Simulation summary

Compound & Space group & Case & Theory & Remark & Result \\
\hline
Ba2Sc2Sb2As & I4/mmm & - & r2SCAN+rVV10 & - & real dielectric function ε$_1$(633 nm) 9.6; ε″(633 nm) 10 \\
Ca$_3$La$_3$B$_5$O$_{15}$ & P6$_3$mc, hexagonal & - & DFT-r2SCAN & - & frequency of the most intense Raman mode 351 1/cm; area percentage of the strongest Raman peak 9; scattering efficiency of the most intense Raman band 16 ×10⁻⁹ per cm per sr; Raman scattering efficiency integrated over the whole spectrum 180 ×10⁻⁹ per cm per sr; orientationally averaged clamped-ion permittivity 3.42 \\
SrMg11Cu & C2/m & - & DFT-r2SCAN & - & CIELAB lightness 93; colour parameter a* -1; b* 0.00; C* 1 \\
Bi$_2$Sb$_2$SiO$_8$ & Pcca, orthorhombic & - & DFT-r2SCAN & - & net magnetization 0.00 μB/atom \\
Ir$_2$NbHfCa & I-4m2, tetragonal & - & DFT-HSE06 & - & average DOS within approximately ±0.2 eV of the Fermi level 0.495 states/eV per atom \\
cubic RbH(100)/cubic RbCl(100) junction & - & - & r2SCAN+rVV10 & - & interfacial work of separation 0.173 J/m²; shortest interfacial contact distance 3.28 angstrom; interfacial dipole 0.0796 eV \\
beta-SnSe & - & substitutional F impurity at the Se site & r2SCAN+rVV10 with HSE06 band edges & By its imaginary polar vibration the perfect crystal would distort at 0 K, and these numbers are for the undistorted form & (+/0) level relative to the valence band maximum 0.48 eV; donor ionization energy (+/0) 0.00 eV \\
WScN$_3$ & P2$_1$/m, monoclinic & Sc self-interstitial, in equilibrium with the phases into which the crystal would decompose & r2SCAN with HSE06 band edges & further charges may be stable & E$_f$(q = +3, E$_F$ = E$_{VBM}$) -3.47 eV; E$_f$(q = +2, E$_F$ = E$_{VBM}$) -1.80 eV \\
RuMg$_2$Y & Cmcm, orthorhombic & - & DFT-r2SCAN & - & volume-normalised absorption cross-section of a small spherical particle in water over 400–700 nm 17 μm²/μm³; volume-normalised absorption cross-section of a small spherical particle in water over 700–1350 nm 6.0 μm²/μm³ \\
GaIn$_2$Ag & Cm, monoclinic & - & DFT-PBEsol & - & E$_f$ 0.03 eV atom⁻¹ \\
CsCuI2Cl6 & P-1 & - & r2SCAN+rVV10 & - & E$_f$ -0.83 eV atom⁻¹ \\
Zn2VO(PO4)2 & I4cm & P 2p3/2 core level & DFT-HSE06 & - & electron binding energy with the valence band edge E$_v$ taken as zero 131.08 eV \\
malayaite (SnCaSiO$_5$) & - & mobile electrons & r2SCAN with spin–orbit coupling & - & (S²σ/τ)_max at T = 300 K 2.7 ×10¹⁰ W/(m K² s); (S²σ/τ)_max at T = 600 K 7.5 ×10¹⁰ W/(m K² s); (S²σ/τ)_max at T = 900 K 13 ×10¹⁰ W/(m K² s) \\
Co$_3$FeLaB & P6/mmm, hexagonal & - & DFT-r2SCAN & - & Im ε$_{inter}$ at ħω = 0.5 eV 70; Im ε$_{inter}$ at ħω = 0.75 eV 38; Im ε$_{inter}$ at ħω = 1 eV 32; Im ε$_{inter}$ at ħω = 1.25 eV 29; Im ε$_{inter}$ at ħω = 1.5 eV 26; Im ε$_{inter}$ at ħω = 2 eV 25 \\
ScMg$_2$BiO$_6$ & R3, rhombohedral & - & DFT-r2SCAN & - & theoretical minimum vertical gap between the valence and conduction bands 2.65 eV; theoretical band gap including spin-orbit coupling 2.60 eV \\
CO$_2$ & C2/c, monoclinic & - & AFQMC & - & atomization energy per atom 5.674 eV atom⁻¹ \\
Ir$_3$RuLa$_2$ & P6$_3$/mmc, hexagonal & - & DFT-r2SCAN & - & stiffness coefficient c$_{11}$ 279 GPa; stiffness coefficient c$_{12}$ 133 GPa; stiffness coefficient c$_{13}$ 127 GPa; stiffness coefficient c$_{33}$ 262 GPa; stiffness coefficient c$_{44}$ 41.1 GPa \\
alpha-Co$_2$P$_2$O$_7$ & P2$_1$/c, monoclinic & - & r2SCAN+U & - & max. atomic moment 2.65 Bohr magnetons; magnetic polarization J 0.00 T; min(E$_{non}$-FM) − E$_{FM}$ -3 meV per magnetic atom \\
Fe$_2$BaC$_2$ & I4/mmm, tetragonal & -3% biaxial strain in the (001) plane & DFT-r2SCAN & - & lowest zone-centre optic mode frequency (negative when imaginary) 92.43 1/cm \\
NbPaK$_2$O$_6$ & P4mm, tetragonal & - & DFT-r2SCAN & - & n(Nb 4d) per atom summed over filled states 2.6; Nb 4d-band center vs. VBM (occupied states) -3.30 eV; n(O 2p) per atom summed over filled states 4.8; O 2p-band center vs. VBM (occupied states) -1.95 eV \\
CdCo$_2$Ge$_2$ & C2/m, monoclinic & - & DFT-HSE06 & - & atomic volume 14.5 Å3/atom \\
C$_{16}$H$_{20}$N$_2$O$_8$ & P-1, triclinic & - & r2SCAN+rVV10 shifted to the HSE06 gap & - & theoretical excess of the optical onset over the energy gap 0.18 eV; photon energy hν at the 10 per micron onset of direct absorption 2.84 eV; direct absorption coefficient at 589 nm 0.00 per μm \\
GdFrGeS$_4$ & P2$_1$2$_1$2$_1$, orthorhombic & - & r2SCAN+rVV10 & - & E_above_hull 0.0 meV per atom; calculated density 4.93 g/cm³; E$_{form}$ (SOC) -1.478 eV atom⁻¹ \\
full-Heusler SnCaLi$_2$ & - & - & DFT-r2SCAN & - & Ca 3d partial density of states at the Fermi level per eV per Ca atom 0.062; Sn 5s partial density of states at the Fermi level per eV per Sn atom 0.00; Sn 5p partial density of states at the Fermi level per eV per Sn atom 0.003 \\